First-principles data

Crystal  Space group  Functional  Result
strontium zirconate  Cmcm, orthorhombic  MACE-MPA-0+D3(BJ) (machine-learned potential)  conventional cell volume (40 atoms) 565.9 Å³
β-indium(III) selenide  R-3m, rhombohedral  r²SCAN+rVV10  unit cell volume (hexagonal axes, Z = 3) 381.4 Å³; volume per atom 25.43 Å³
In2GaAlO6  Cm, monoclinic  PBEsol  volume of the unit cell 232.2 Å³; number of atoms in the cell 20
NASICON Na4Zr2Si3O12  -  r2SCAN  volume of the unit cell (hexagonal axes) 1620 Å³; number of atoms in the cell 126
ThCl2F2  P2/c, monoclinic  r²SCAN+rVV10  unit-cell volume (80 atoms) 1596 Å³
L10 VIr  P4/mmm, tetragonal  HSE06  unit cell volume (Z = 1) 26.88 Å³
Ni2Ga2O5  P2221, orthorhombic  r²SCAN+U  unit cell volume 714.2 Å³; number of atoms in the cell 72
LiLaYC3O9F  P3m1, trigonal  r2SCAN  volume of the conventional unit cell 178.1 Å³; number of formula units Z 1
rocksalt indium nitride  Fm-3m, cubic  PW91  unit cell volume 104.5 Å³; number of formula units Z 4
Ca2Al2Se5  P-3m1, trigonal  vdW-DF3-opt1  cell volume V (9 atoms) 229.5 Å³
ZrPtAl2  Pnma, orthorhombic  r2SCAN  conventional cell volume 270.1 Å³; number of formula units Z 4
Pb6C5Ge  P3m1, trigonal  rev-vdW-DF2  volume of the unit cell (12 atoms) 250.9 Å³